Computed values

- monoclinic Ag6AsPS8 (Pm): HSE06 enthalpy of mixing ΔH_mix from the Pmn21 end members Ag3PS4 and Ag3AsS4 0.762 meV/atom